ScCuMnGe2 (space group I-4m2)
functional: HSE
remark: doubtful
unit cell volume: 168.0 Å³
number of formula units Z: 2